compound, space group, case, theory, remark, result
rhombohedral Cd4HgS2Te3, "R3m, no. 160", -, Stillinger-Weber (force field), -, minimum optical phonon frequency ω_min at the Γ point (imaginary modes negative) 31.32 cm⁻¹
tetragonal Ga2Mg6Sr, "P4/mmm, no. 123", -, r²SCAN, -, "unscreened plasma frequency 5.19 eV; vF,rms 8.28 ×10⁵ m/s; product of resistivity and mean free path 15.8 ×10⁻¹⁶ Ω m²; ωp,min 4.95 eV; Drude plasma energy (maximum over directions) 5.31 eV; ρ0λ along the best axis 15.4 ×10⁻¹⁶ Ω m²"
monoclinic InCu2Se2S, "Cc, no. 9", "(010) slab, film thickness 11.7 Å", HSE12s, -, calculated bandgap energy 0.00 eV
double perovskite WMnCa2O6, -, "(010) slab, top layer O, then O", r²SCAN+U, -, "shift of the outer O atoms toward the vacuum, relative to the slab midplane -0.13 Å"
C5H6Br2S5, P-1, -, r²SCAN+rVV10 shifted to the HSE06 gap, -, refractive index in the long-wavelength limit 2.18; optical permittivity ε_opt 4.74; refractive index at 589 nm 2.39; long-wavelength Δn 0.772; Δn(589 nm) 1.013; direct-transition absorption onset at α = 1 × 10⁴ cm⁻¹ 2.70 eV
trigonal ZnNiBaCl6, "P312, no. 149", -, r²SCAN, doubtful, electron effective mass 4.88 m₀
tetragonal Rh5NbMg4, "P4/mmm, no. 123", -, r²SCAN, -, reflectance (λ = 450 nm) 51 %; reflectance (λ = 550 nm) 55 %; reflectance (λ = 633 nm) 53 %; reflectance (λ = 650 nm) 54 %
trigonal AgAuBr6, "P312, no. 149", -, LDA, -, Voigt–Reuss–Hill shear modulus 8.70 GPa; E_Hill 24.59 GPa; elastic stiffness c11 57.83 GPa; elastic stiffness c12 43.79 GPa; elastic stiffness c13 40.71 GPa; elastic stiffness c33 59.25 GPa